r2SCAN predicts that BaC2O4 in P-1 has a single-crystal elastic constant C44 of 30.1 GPa, a single-crystal elastic constant C55 of 22.3 GPa, a single-crystal elastic constant C66 of 23.6 GPa, a single-crystal elastic constant C14 of -7.0 GPa, a single-crystal elastic constant C15 of -11.6 GPa and a single-crystal elastic constant C16 of -10.4 GPa.
r2SCAN gives kesterite-type SnZnCu₂Se₄ a single-crystal elastic constant C16 of 0.2 GPa.
r2SCAN gives orthorhombic RhVNb₂ in Ama2 a single-crystal elastic constant C11 of 408 GPa, a single-crystal elastic constant C12 of 120 GPa, a single-crystal elastic constant C13 of 123 GPa, a single-crystal elastic constant C22 of 336 GPa, a single-crystal elastic constant C23 of 190 GPa and a single-crystal elastic constant C33 of 337 GPa.
r2SCAN gives tetragonal Sn₅GaMg₄ in P4/mmm a single-crystal elastic constant C11 of 72.1 GPa, a single-crystal elastic constant C12 of 41.9 GPa, a single-crystal elastic constant C13 of 37.6 GPa, a single-crystal elastic constant C33 of 75.2 GPa, a single-crystal elastic constant C44 of 11.9 GPa and a single-crystal elastic constant C66 of 5.2 GPa.
r2SCAN gives tetragonal Al₂AgCa₅ in I4/mcm a single-crystal elastic constant C11 of 44.2 GPa, a single-crystal elastic constant C12 of 20.7 GPa, a single-crystal elastic constant C13 of 25.6 GPa, a single-crystal elastic constant C33 of 30.7 GPa, a single-crystal elastic constant C44 of 14.9 GPa and a single-crystal elastic constant C66 of 23.9 GPa.
r2SCAN+U gives triclinic VTi₁₅O₂₄ in P1 a single-crystal elastic constant C44 of 85.6 GPa, a single-crystal elastic constant C55 of 84.6 GPa, a single-crystal elastic constant C66 of 68.6 GPa, a single-crystal elastic constant C14 of -13.8 GPa, a single-crystal elastic constant C15 of -1.7 GPa and a single-crystal elastic constant C16 of -8.5 GPa.
r2SCAN gives orthorhombic NbLa₃O₇ in Pnma a single-crystal elastic constant C44 of 60.1 GPa, a single-crystal elastic constant C55 of 57.3 GPa and a single-crystal elastic constant C66 of 87.1 GPa.
r2SCAN gives rhombohedral GaAcF₆ in R3̄m a single-crystal elastic constant C11 of 175 GPa, a single-crystal elastic constant C12 of 83.0 GPa, a single-crystal elastic constant C13 of 64.3 GPa, a single-crystal elastic constant C33 of 229 GPa, a single-crystal elastic constant C44 of 33.9 GPa and a single-crystal elastic constant C14 of -2.8 GPa.
r2SCAN predicts that TiAl3C3 in P63/mmc has a single-crystal elastic constant C11 of 399 GPa, a single-crystal elastic constant C12 of 136 GPa, a single-crystal elastic constant C13 of 87.9 GPa, a single-crystal elastic constant C33 of 333 GPa and a single-crystal elastic constant C44 of 166 GPa.
r2SCAN predicts that tetragonal MgLa₄ in I4/mmm has a single-crystal elastic constant C11 of 48.4 GPa, a single-crystal elastic constant C12 of 7.9 GPa, a single-crystal elastic constant C13 of 23.0 GPa, a single-crystal elastic constant C33 of 40.4 GPa, a single-crystal elastic constant C44 of 30.8 GPa and a single-crystal elastic constant C66 of 18.1 GPa.
r2SCAN gives orthorhombic Fe₂CaB₆ in Immm a single-crystal elastic constant C44 of 185 GPa, a single-crystal elastic constant C55 of 182 GPa and a single-crystal elastic constant C66 of 175 GPa.
r2SCAN gives monoclinic PdSc₂Si₂ in C2/m a single-crystal elastic constant C11 of 193 GPa, a single-crystal elastic constant C12 of 101 GPa, a single-crystal elastic constant C13 of 78.4 GPa, a single-crystal elastic constant C22 of 202 GPa, a single-crystal elastic constant C23 of 69.9 GPa and a single-crystal elastic constant C33 of 212 GPa.
r2SCAN+rVV10 gives tetragonal CeTl₉Te₆ in I4/m a single-crystal elastic constant C16 of 0.5 GPa.
r2SCAN+rVV10 predicts that monoclinic LaBaTe₄ in C2/m has a single-crystal elastic constant C46 of -2.0 GPa.
r2SCAN gives orthorhombic Ni₂MgP in Pnma a single-crystal elastic constant C44 of 65.6 GPa, a single-crystal elastic constant C55 of 63.6 GPa and a single-crystal elastic constant C66 of 85.5 GPa.
r2SCAN+rVV10 predicts that monoclinic Bi₄PtIr in P2/m has a single-crystal elastic constant C46 of 12.9 GPa.
r2SCAN gives rhombohedral Zn₉Ag₂Sc in R3̄m a single-crystal elastic constant C11 of 170 GPa, a single-crystal elastic constant C12 of 66.2 GPa, a single-crystal elastic constant C13 of 54.7 GPa, a single-crystal elastic constant C33 of 176 GPa, a single-crystal elastic constant C44 of 38.1 GPa and a single-crystal elastic constant C14 of 8.0 GPa.
r2SCAN predicts that monoclinic ZrCr₂Se₄ in C2/m has a single-crystal elastic constant C11 of 150 GPa, a single-crystal elastic constant C12 of 44.2 GPa, a single-crystal elastic constant C13 of 37.7 GPa, a single-crystal elastic constant C22 of 119 GPa, a single-crystal elastic constant C23 of 42.1 GPa and a single-crystal elastic constant C33 of 110 GPa.
r2SCAN predicts that monoclinic In₈Ba₈O₁₉ in Cm has a single-crystal elastic constant C11 of 147 GPa, a single-crystal elastic constant C12 of 78.0 GPa, a single-crystal elastic constant C13 of 68.5 GPa, a single-crystal elastic constant C22 of 132 GPa, a single-crystal elastic constant C23 of 70.7 GPa and a single-crystal elastic constant C33 of 156 GPa.
r2SCAN gives LaY2ScIn4 in R-3m a single-crystal elastic constant C11 of 108 GPa, a single-crystal elastic constant C12 of 45.0 GPa, a single-crystal elastic constant C13 of 29.0 GPa, a single-crystal elastic constant C33 of 114 GPa, a single-crystal elastic constant C44 of 18.6 GPa and a single-crystal elastic constant C14 of -18.3 GPa.
r2SCAN+U gives monoclinic ScFeBa₂O₅ in P2₁/m a single-crystal elastic constant C46 of -5.6 GPa.
r2SCAN gives MnPd4Au4 in I4/mmm a single-crystal elastic constant C11 of 228 GPa, a single-crystal elastic constant C12 of 109 GPa, a single-crystal elastic constant C13 of 146 GPa, a single-crystal elastic constant C33 of 200 GPa, a single-crystal elastic constant C44 of 63.9 GPa and a single-crystal elastic constant C66 of 30.4 GPa.
r2SCAN gives monoclinic In₃Ca₂Si₂ in C2/m a single-crystal elastic constant C46 of 1.9 GPa.
r2SCAN+U predicts that orthorhombic Mo₂O₈P in P2₁2₁2₁ has a single-crystal elastic constant C44 of 72.9 GPa and a single-crystal elastic constant C66 of 81.0 GPa.
r2SCAN gives tetragonal ordered Hf₁.₅Zr₀.₅Zn in P4/mmm a single-crystal elastic constant C11 of 175 GPa, a single-crystal elastic constant C12 of 69.7 GPa, a single-crystal elastic constant C13 of 102 GPa, a single-crystal elastic constant C33 of 134 GPa, a single-crystal elastic constant C44 of 91.2 GPa and a single-crystal elastic constant C66 of 57.8 GPa.
r2SCAN predicts that triclinic Cu₂Zn₃As₄O₁₆ in P1 has a single-crystal elastic constant C44 of 27.7 GPa, a single-crystal elastic constant C55 of 38.9 GPa, a single-crystal elastic constant C66 of 22.8 GPa, a single-crystal elastic constant C14 of 3.3 GPa, a single-crystal elastic constant C15 of -13.2 GPa and a single-crystal elastic constant C16 of 6.1 GPa.
r2SCAN gives tetragonal TiSr₃O₅ in I4/mcm a single-crystal elastic constant C11 of 139 GPa, a single-crystal elastic constant C12 of 36.2 GPa, a single-crystal elastic constant C13 of 63.3 GPa, a single-crystal elastic constant C33 of 158 GPa, a single-crystal elastic constant C44 of 54.9 GPa and a single-crystal elastic constant C66 of 43.5 GPa.
r2SCAN predicts that Sc4SnAsTe2 in P2/m has a single-crystal elastic constant C11 of 128 GPa, a single-crystal elastic constant C12 of 39.0 GPa, a single-crystal elastic constant C13 of 46.7 GPa, a single-crystal elastic constant C22 of 125 GPa, a single-crystal elastic constant C23 of 47.2 GPa and a single-crystal elastic constant C33 of 114 GPa.
r2SCAN gives tetragonal Al₂AgCu₂ in P4/mbm (remark: elastically unstable) a single-crystal elastic constant C11 of 109 GPa, a single-crystal elastic constant C12 of 143 GPa, a single-crystal elastic constant C13 of 93.9 GPa, a single-crystal elastic constant C33 of 220 GPa, a single-crystal elastic constant C44 of 70.0 GPa and a single-crystal elastic constant C66 of 38.8 GPa.
r2SCAN predicts that triclinic SrBiO₅As in P1̄ has a single-crystal elastic constant C45 of 18.2 GPa, a single-crystal elastic constant C46 of 3.4 GPa and a single-crystal elastic constant C56 of 6.9 GPa.
r2SCAN gives orthorhombic Pb₅Sc₆ in Ibam a single-crystal elastic constant C44 of 34.9 GPa, a single-crystal elastic constant C55 of 38.9 GPa and a single-crystal elastic constant C66 of 35.3 GPa.
r2SCAN gives monoclinic Zr₆HfSc₂ in C2/m a single-crystal elastic constant C44 of 36.8 GPa, a single-crystal elastic constant C55 of 38.5 GPa, a single-crystal elastic constant C66 of 43.3 GPa, a single-crystal elastic constant C15 of -8.3 GPa, a single-crystal elastic constant C25 of 5.6 GPa and a single-crystal elastic constant C35 of 0.8 GPa.